Computed values

Calculations on Zr3Pd7 in C2/m with DFT (r2SCAN) yield a Zr 4d contribution to N(E_F) in states per eV per Zr atom of 0.98 and a Pd 4d contribution to N(E_F) in states per eV per Pd atom of 0.19.